First-principles data

When HfPt₅ (Cmmm, orthorhombic) is calculated with DFT (r2SCAN), the elastic constant C44 is 92.3 GPa, the elastic constant C55 is 121 GPa and the elastic constant C66 is 115 GPa.
When As₂Ba₃NSr (Immm, orthorhombic) is calculated with r²SCAN+rVV10, the elastic constant C11 is 54.5 GPa, the elastic constant C12 is 22.1 GPa, the elastic constant C13 is 25.5 GPa, the elastic constant C22 is 91.8 GPa, the elastic constant C23 is 25.2 GPa and the elastic constant C33 is 78.6 GPa.
We ran DFT (r2SCAN) on HgK₂O₂ (I4/mmm, tetragonal) and found that its elastic constant C11 is 46.0 GPa, its elastic constant C12 is 19.5 GPa, its elastic constant C13 is 22.3 GPa, its elastic constant C33 is 105 GPa, its elastic constant C44 is 10.1 GPa and its elastic constant C66 is 22.3 GPa.
We ran DFT (r2SCAN) on S₃Y₆Zn₂ (C2/m, monoclinic) and found that its elastic constant C44 is 43.4 GPa, its elastic constant C55 is 44.5 GPa, its elastic constant C66 is 43.8 GPa, its elastic constant C15 is -19.5 GPa, its elastic constant C25 is 15.5 GPa and its elastic constant C35 is 1.0 GPa.